crystal, space group, observed, method, static dielectric constant
ordered Zr₀.₅Ti₀.₅O₂, P2₁2₁2, "Zr0.5Ti0.5O2 (Pbcn): static permittivity 43.1 (ceramic, cation-disordered, at 8.25 GHz)", r2SCAN meta-GGA, 73.3